First-principles data

At the r²SCAN level, BaPt3O6 (Cmmm) shows a unit-cell volume of 258.4 Å³ and a number of atoms in the cell of 20. According to GGA-PBE, Y3Pt7Al2 (R-3m) has a unit-cell volume (hexagonal axes) of 662.8 Å³ and a number of formula units Z of 3. At the MACE-MPA-0 (machine-learned potential) level, HfV3C2N2 (P3m1) shows a unit-cell volume of 80.22 Å³, a number of formula units Z of 1 and a volume per atom of 10.03 Å³. According to r²SCAN, PbB2Se4 (I422) has a unit-cell volume (14 atoms) of 312.9 Å³. At the r²SCAN level, Ga2CO (I-42d) shows a unit-cell volume of 194.1 Å³ and a number of formula units Z of 4. According to MACE-MPA-0 (machine-learned potential), NiAu2CdZn4 (R-3m) has a unit-cell volume (hexagonal axes, Z = 3) of 374.9 Å³ and a volume per atom of 15.62 Å³. According to GGA-PBEsol, FeMgIn3 (Pm-3m) (remark: not the ground state; doubtful) has a unit-cell volume of 118.6 Å³ and a number of atoms in the cell of 5. At the GGA-PBE level, Ta3Ir15B2 (Cm) shows a unit-cell volume (Z = 2) of 566.0 Å³ and a volume per atom of 14.15 Å³.